Computed values

Formula	Space group	Method	⟨d_NN⟩ for Sb [Å]
Sr₂Sb₂O₂S₃	C2/m	HSE06 hybrid DFT	1.948